DFT results

Task: estimate the r²SCAN + spin-orbit coupling result for LaMnSi2 in Cmcm.
Answer: orbital moments (spins along b, La) -0.001 μB

Q: What does r²SCAN + spin-orbit coupling give for ScVSb in Pnma?
A: The orbital moments (spins along b, V) is -0.023 μB.

Task: estimate the r²SCAN + spin-orbit coupling result for tetragonal intermetallic V2CoRh9 in P4/mmm.
Answer: orbital moments (spins along a, Co) 0.095 μB

Q: What does r²SCAN + spin-orbit coupling give for tetragonal ScFe2BP in I4mm?
A: The orbital moments (spins along c, Sc) is -0.003 μB.

Task: estimate the r²SCAN + spin-orbit coupling result for CrNi3Pt in C2/m.
Answer: orbital moments (spins along [−0.05 0 1], Cr) 0.039 μB, orbital moments (spins along [−0.05 0 1], Pt) 0.028 μB, orbital moments (spins along b, Cr) 0.011 μB and orbital moments (spins along b, Pt) 0.041 μB

Task: estimate the r²SCAN + spin-orbit coupling result for TaMnFeGa in F-43m.
Answer: orbital moments (spins along a, Ta) -0.044 μB, orbital moments (spins along a, Fe) 0.073 μB and orbital moments (spins along a, Ga) 0.003 μB

Task: estimate the r²SCAN + spin-orbit coupling result for CoTi2S4 in Fd-3m.
Answer: orbital moments (spins along a, Co) 0.090 μB and orbital moments (spins along a, Ti) -0.011 μB

Q: What does r²SCAN + spin-orbit coupling give for tetragonal MgZrMn2Ge2 (magnesium zirconium manganese germanide) in P4mm?
A: The orbital moments (spins along c, Zr) is 0.001 μB.

Task: estimate the r²SCAN + spin-orbit coupling result for CoZn5 in P-62m.
Answer: orbital moments (spins along c, Co) 0.089 μB and orbital moments (spins along a, Co) 0.102 μB

Q: What does r²SCAN + spin-orbit coupling give for tetragonal intermetallic Fe3Co4Pt in P4/mmm?
A: The orbital moments (spins along c, Pt) is 0.117 μB and the orbital moments (spins along a, Pt) is 0.141 μB.

Task: estimate the r²SCAN + spin-orbit coupling result for trigonal intermetallic TaCo3Ga2 in P-3m1.
Answer: orbital moments (spins along c, Ga) -0.002 μB and orbital moments (spins along a, Ga) -0.002 μB

Task: estimate the r²SCAN + spin-orbit coupling result for orthorhombic FePd2Te2 (iron palladium telluride) in Ibam.
Answer: orbital moments (spins along a, Fe) 0.079 μB and orbital moments (spins along c, Fe) 0.057 μB

Task: estimate the r²SCAN + spin-orbit coupling result for VMnRu2 in P4/mmm.
Answer: orbital moments (spins along c, V) 0.006 μB, orbital moments (spins along c, Ru) -0.009 μB, orbital moments (spins along a, V) 0.003 μB and orbital moments (spins along a, Ru) -0.017 μB

Task: estimate the r²SCAN + spin-orbit coupling result for tetragonal intermetallic NbMnCo2 in P4/mmm.
Answer: orbital moments (spins along c, Co) 0.044 μB and orbital moments (spins along a, Co) 0.045 μB

Q: What does r²SCAN + spin-orbit coupling give for rhombohedral TiSiTe3 in R-3?
A: The orbital moments (spins along [−0.08 1 −0.92], Ti) is -0.026 μB and the orbital moments (spins along [−0.11 1 0.13], Ti) is -0.013 μB.

Task: estimate the r²SCAN + spin-orbit coupling result for cubic intermetallic ZrMnCu4 in F-43m.
Answer: orbital moments (spins along a, Zr) -0.006 μB, orbital moments (spins along a, Mn) 0.002 μB and orbital moments (spins along a, Cu) 0.004 μB

Q: What does r²SCAN + spin-orbit coupling give for monoclinic La2CrSi2 (lanthanum chromium silicide) in C2/m?
A: The orbital moments (spins along b, Cr) is -0.032 μB.

Task: estimate the r²SCAN + spin-orbit coupling result for V2RuGa in Immm.
Answer: orbital moments (spins along a, V) -0.008 μB

Q: What does r²SCAN + spin-orbit coupling give for orthorhombic intermetallic V4Cr3Ni in Pmmm?
A: The orbital moments (spins along c, Ni) is 0.019 μB.

Task: estimate the r²SCAN + spin-orbit coupling result for Ca2CoNi3Ge4 in P-4m2.
Answer: orbital moments (spins along c, Co) 0.054 μB and orbital moments (spins along a, Co) 0.062 μB

Task: estimate the r²SCAN + spin-orbit coupling result for orthorhombic intermetallic NiRh2 in Immm.
Answer: orbital moments (spins along c, Ni) 0.057 μB and orbital moments (spins along b, Ni) 0.053 μB

Q: What does r²SCAN + spin-orbit coupling give for VPt2Au in P4/mmm?
A: The orbital moments (spins along a, V) is 0.049 μB.

Task: estimate the r²SCAN + spin-orbit coupling result for tetragonal intermetallic CoPd4Cu in P4/mmm.
Answer: orbital moments (spins along c, Co) 0.103 μB and orbital moments (spins along a, Co) 0.086 μB

Task: estimate the r²SCAN + spin-orbit coupling result for rhombohedral intermetallic Ni2Cu3 in R-3m.
Answer: orbital moments (spins along c, Ni) 0.048 μB and orbital moments (spins along a, Ni) 0.050 μB

Task: estimate the r²SCAN + spin-orbit coupling result for tetragonal intermetallic W2FeRh9 in P4/mmm.
Answer: orbital moments (spins along a, W) -0.004 μB and orbital moments (spins along b, W) 0.000 μB

Task: estimate the r²SCAN + spin-orbit coupling result for orthorhombic SrCo2GaN (strontium cobalt gallium nitride) in Cmcm.
Answer: orbital moments (spins along a, Co) 0.069 μB

Task: estimate the r²SCAN + spin-orbit coupling result for orthorhombic Ta2MnB2 (tantalum manganese boride) in Immm.
Answer: orbital moments (spins along b, Ta) -0.007 μB, orbital moments (spins along b, Mn) 0.055 μB and orbital moments (spins along c, Ta) -0.004 μB

Q: What does r²SCAN + spin-orbit coupling give for tetragonal Ti2CrIr2AuAl2 in P-4m2?
A: The orbital moments (spins along c, Ti) is -0.007 μB, the orbital moments (spins along c, Au) is 0.009 μB and the orbital moments (spins along a, Ti) is -0.003 μB.

Task: estimate the r²SCAN + spin-orbit coupling result for cubic intermetallic TiCrMnAl in F-43m.
Answer: orbital moments (spins along a, Ti) -0.006 μB, orbital moments (spins along a, Cr) -0.010 μB and orbital moments (spins along a, Mn) 0.012 μB

Task: estimate the r²SCAN + spin-orbit coupling result for orthorhombic Ti4VN (titanium vanadium nitride) in Cmc2_1.
Answer: orbital moments (spins along c, V) -0.024 μB and orbital moments (spins along a, V) -0.023 μB

Task: estimate the r²SCAN + spin-orbit coupling result for monoclinic Ag2Cu(SeO3)2 in C2/m.
Answer: orbital moments (spins along [1 0 0.79], Cu) 0.024 μB and orbital moments (spins along b, Cu) 0.025 μB

Q: What does r²SCAN + spin-orbit coupling give for Cu2MnTi3Se8 in R-3m?
A: The orbital moments (spins along c, Cu) is 0.002 μB, the orbital moments (spins along c, Ti) is -0.004 μB, the orbital moments (spins along a, Cu) is 0.004 μB and the orbital moments (spins along a, Ti) is -0.008 μB.